{"compound": "orthorhombic ordered TaW2.5Mo0.5", "space_group": "Pbam, No. 55", "method": "r²SCAN", "energy above hull [meV/atom]": 13, "cohesive energy [eV/atom]": 7.77, "states at Fermi level [per eV per atom]": 0.36, "unenhanced Sommerfeld coefficient [mJ/(mol K²)]": 3.40, "density [g/cm³]": 17.55, "formation energy with spin-orbit coupling [eV/atom]": -0.099}
{"compound": "tetragonal TiTa4Al3", "space_group": "I4/mcm, No. 140", "method": "a learned potential, quasi-harmonic to first order, at constant pressure, without any electrons' part, on a structure that the potential relaxed and DFT didn't", "heat capacity at constant pressure at 300 K by a learned potential [J/(mol K)]": 182.4}
{"compound": "monoclinic Hg2InSe", "space_group": "C2/m, No. 12", "method": "r2SCAN+rVV10", "energy above hull [meV/atom]": 67, "cohesive energy [eV/atom]": 1.97, "states at Fermi level [per eV per atom]": 0.012, "unenhanced Sommerfeld coefficient [mJ/(mol K²)]": 0.12, "density [g/cm³]": 8.68, "formation energy with spin-orbit coupling [eV/atom]": -0.244}
{"compound": "GaS glass (atomic ratio Ga:S = 26:74)", "method": "r2SCAN+rVV10", "remark": "a learned potential made the glass", "vibrational entropy at 300 K [k_B per atom]": 3.73, "zero-point energy [meV/atom]": 41.8}
{"compound": "Hg2GeSe4", "space_group": "I-4", "method": "r2SCAN+rVV10", "vibrational entropy (50 K) [J/(mol K)]": 64.4, "vibrational entropy (100 K) [J/(mol K)]": 136.5, "vibrational entropy (200 K) [J/(mol K)]": 238.0, "vibrational entropy (298 K) [J/(mol K)]": 303.8, "vibrational entropy (600 K) [J/(mol K)]": 422.8, "vibrational entropy (1000 K) [J/(mol K)]": 511.7}
{"compound": "BaCuScSeS2", "space_group": "Cmcm", "method": "r²SCAN", "isochoric heat capacity (50 K) [J/(mol K)]": 45.6, "isochoric heat capacity (100 K) [J/(mol K)]": 94.8, "isochoric heat capacity (200 K) [J/(mol K)]": 130.8, "isochoric heat capacity (298 K) [J/(mol K)]": 140.4, "isochoric heat capacity (600 K) [J/(mol K)]": 147.6, "isochoric heat capacity (1000 K) [J/(mol K)]": 148.8}
{"compound": "tetragonal palladium(II) sulfide (PdS)", "space_group": "P4_2/mmc, No. 131", "method": "r²SCAN", "mean linear thermal expansion coefficient at 300 K [10⁻⁶/K]": 4.574, "mean Grüneisen parameter at 300 K": 0.736, "heat capacity at constant pressure at 300 K [J/(mol K)]": 44.02, "entropy at 298.15 K [J/(mol K)]": 55.76, "experiment": "PdS (P42/m): heat capacity 10.374 cal/(mol K) (298 K), standard entropy 46 J/(mol K) (298 K)"}
{"compound": "hexagonal CuSb", "space_group": "P6_3/mmc, No. 194", "method": "r2SCAN, harmonic, at constant volume", "harmonic heat capacity at 298 K by r2SCAN [J/(mol K)]": 48.4}
{"compound": "monoclinic Co6Cu (001)", "space_group": "C2/m, No. 12", "system": "14.7 Å thick", "method": "PBEsol+DMFT", "electronic heat capacity coefficient γ [mJ/(mol K²)]": 135.45}
{"compound": "cubic PtIn8O8", "space_group": "Fm-3m, No. 225", "method": "r²SCAN", "isochoric heat capacity (50 K) [J/(mol K)]": 85, "isochoric heat capacity (100 K) [J/(mol K)]": 185, "isochoric heat capacity (200 K) [J/(mol K)]": 304, "isochoric heat capacity (298 K) [J/(mol K)]": 357, "isochoric heat capacity (600 K) [J/(mol K)]": 405, "isochoric heat capacity (1000 K) [J/(mol K)]": 416}
{"compound": "tetragonal Fe3PdPt12", "space_group": "P4/mmm, No. 123", "method": "r²SCAN", "energy above hull [meV/atom]": 0.0, "cohesive energy [eV/atom]": 5.64, "states at Fermi level [per eV per atom]": 0.69, "unenhanced Sommerfeld coefficient [mJ/(mol K²)]": 25.9, "density [g/cm³]": 18.33, "formation energy with spin-orbit coupling [eV/atom]": -0.227}
{"compound": "tetragonal CaAgAl6", "space_group": "P4/mmm, No. 123", "method": "r²SCAN", "energy above hull [meV/atom]": 40, "cohesive energy [eV/atom]": 3.46, "states at Fermi level [per eV per atom]": 0.17, "unenhanced Sommerfeld coefficient [mJ/(mol K²)]": 3.20, "density [g/cm³]": 3.24}
{"compound": "MnPt12Sn3", "space_group": "P4/mmm", "method": "r²SCAN", "energy above hull [meV/atom]": 5, "cohesive energy [eV/atom]": 5.49, "states at Fermi level [per eV per atom]": 0.50, "unenhanced Sommerfeld coefficient [mJ/(mol K²)]": 18.7, "density [g/cm³]": 17.88, "formation energy with spin-orbit coupling [eV/atom]": -0.384}
{"compound": "tetragonal TaVSn2", "space_group": "I4mm, No. 107", "method": "PBEsol+DMFT", "electronic heat capacity coefficient γ [mJ/(mol K²)]": 10.224}
{"compound": "cubic HfZrRuIr", "space_group": "F-43m, No. 216", "method": "r²SCAN", "energy above hull [meV/atom]": 80, "cohesive energy [eV/atom]": 7.21, "states at Fermi level [per eV per atom]": 0.53, "unenhanced Sommerfeld coefficient [mJ/(mol K²)]": 5.04, "density [g/cm³]": 13.44, "formation energy with spin-orbit coupling [eV/atom]": -0.841}
{"compound": "hexagonal Ta2Ni3Ge", "space_group": "P6_3/mmc, No. 194", "method": "r²SCAN", "energy above hull [meV/atom]": 27, "cohesive energy [eV/atom]": 5.99, "states at Fermi level [per eV per atom]": 0.51, "unenhanced Sommerfeld coefficient [mJ/(mol K²)]": 7.26, "density [g/cm³]": 12.8, "formation energy with spin-orbit coupling [eV/atom]": -0.366}
{"compound": "tetragonal Li2PdH2", "space_group": "I4/mmm, No. 139", "method": "r²SCAN", "energy above hull [meV/atom]": 0.0, "cohesive energy [eV/atom]": 2.85, "states at Fermi level [per eV per atom]": 0.07, "unenhanced Sommerfeld coefficient [mJ/(mol K²)]": 0.80, "density [g/cm³]": 4.15}
{"compound": "orthorhombic Sc2ZrZn8", "space_group": "Immm, No. 71", "method": "r²SCAN", "energy above hull [meV/atom]": 64, "cohesive energy [eV/atom]": 2.62, "states at Fermi level [per eV per atom]": 0.48, "unenhanced Sommerfeld coefficient [mJ/(mol K²)]": 12.5, "density [g/cm³]": 6.53}
{"compound": "orthorhombic Sc2SbSe", "space_group": "Pnma, No. 62", "method": "r²SCAN", "energy above hull [meV/atom]": 0.0, "cohesive energy [eV/atom]": 4.78, "states at Fermi level [per eV per atom]": 0.43, "unenhanced Sommerfeld coefficient [mJ/(mol K²)]": 4.04, "density [g/cm³]": 5.16, "formation energy with spin-orbit coupling [eV/atom]": -1.493}
{"compound": "Zr4Ni3Pt", "space_group": "Pmm2", "method": "r²SCAN", "energy above hull [meV/atom]": 14, "cohesive energy [eV/atom]": 5.93, "states at Fermi level [per eV per atom]": 0.48, "unenhanced Sommerfeld coefficient [mJ/(mol K²)]": 9.04, "density [g/cm³]": 8.84, "formation energy with spin-orbit coupling [eV/atom]": -0.630}
{"compound": "monoclinic ordered MoTe0.5Se1.5", "space_group": "Pm, No. 6", "method": "r2SCAN+rVV10", "energy above hull [meV/atom]": 73, "cohesive energy [eV/atom]": 4.34, "states at Fermi level [per eV per atom]": 0.12, "unenhanced Sommerfeld coefficient [mJ/(mol K²)]": 0.87, "density [g/cm³]": 6.82, "formation energy with spin-orbit coupling [eV/atom]": -0.568}
{"compound": "NiPt12Cu3", "space_group": "P4/mmm", "method": "r²SCAN", "energy above hull [meV/atom]": 5, "cohesive energy [eV/atom]": 5.41, "states at Fermi level [per eV per atom]": 0.81, "unenhanced Sommerfeld coefficient [mJ/(mol K²)]": 30.6, "density [g/cm³]": 18.68, "formation energy with spin-orbit coupling [eV/atom]": -0.112}
{"compound": "CdUO4", "space_group": "Cmmm", "method": "r²SCAN", "vibrational entropy (50 K) [J/(mol K)]": 14.4, "vibrational entropy (100 K) [J/(mol K)]": 44.4, "vibrational entropy (200 K) [J/(mol K)]": 101.4, "vibrational entropy (298 K) [J/(mol K)]": 146.4, "vibrational entropy (600 K) [J/(mol K)]": 239.4, "vibrational entropy (1000 K) [J/(mol K)]": 313.2}
{"compound": "orthorhombic MgNi2Bi4", "space_group": "Cmcm, No. 63", "method": "r2SCAN+rVV10", "energy above hull [meV/atom]": 0.0, "cohesive energy [eV/atom]": 3.23, "states at Fermi level [per eV per atom]": 0.41, "unenhanced Sommerfeld coefficient [mJ/(mol K²)]": 6.79, "density [g/cm³]": 9.69, "formation energy with spin-orbit coupling [eV/atom]": -0.077}
{"compound": "CaPd2PSi", "space_group": "I4mm", "method": "PBEsol+DMFT", "electronic heat capacity coefficient γ [mJ/(mol K²)]": 4.490}
{"compound": "Sc3Rh2Pd", "space_group": "P4/mmm", "method": "r²SCAN", "energy above hull [meV/atom]": 6, "cohesive energy [eV/atom]": 5.52, "states at Fermi level [per eV per atom]": 0.41, "unenhanced Sommerfeld coefficient [mJ/(mol K²)]": 5.76, "density [g/cm³]": 7.28}
{"compound": "trigonal Mg6Rh2Cu", "space_group": "P-3m1, No. 164", "method": "r²SCAN", "energy above hull [meV/atom]": 60, "cohesive energy [eV/atom]": 3.05, "states at Fermi level [per eV per atom]": 0.47, "unenhanced Sommerfeld coefficient [mJ/(mol K²)]": 10.08, "density [g/cm³]": 4.61}
{"compound": "Ti6CrGa5", "space_group": "Immm", "system": "(001) surface, 6.0 Å film", "method": "PBEsol+DMFT", "electronic heat capacity coefficient γ [mJ/(mol K²)]": 62.32}
{"compound": "monoclinic Bi3Te2Se2", "space_group": "C2/m, No. 12", "method": "r2SCAN+rVV10", "energy above hull [meV/atom]": 78, "cohesive energy [eV/atom]": 2.85, "states at Fermi level [per eV per atom]": 0.38, "unenhanced Sommerfeld coefficient [mJ/(mol K²)]": 6.23, "density [g/cm³]": 7.51, "formation energy with spin-orbit coupling [eV/atom]": -0.225}
{"compound": "tetragonal La2MgPd3Si4", "space_group": "P-4m2, No. 115", "method": "r²SCAN", "energy above hull [meV/atom]": 37, "cohesive energy [eV/atom]": 4.90, "states at Fermi level [per eV per atom]": 0.35, "unenhanced Sommerfeld coefficient [mJ/(mol K²)]": 8.2, "density [g/cm³]": 6.42}
{"compound": "orthorhombic CuNiCrO4", "space_group": "Imma, No. 74", "method": "r2SCAN+U", "energy above hull [meV/atom]": 27, "states at Fermi level [per eV per atom]": 0.25, "unenhanced Sommerfeld coefficient [mJ/(mol K²)]": 4.20, "density [g/cm³]": 5.66}
{"compound": "orthorhombic Dy2HfS5", "space_group": "Pnma, No. 62", "method": "r2SCAN, harmonic", "ratio of the lowest phonon gap's upper edge to its lower (1 if there is no gap) by r2SCAN": 1, "zero-point energy by r2SCAN [meV per atom]": 37.1, "vibrational entropy at 298 K by r2SCAN [J/(mol K)]": 243.2}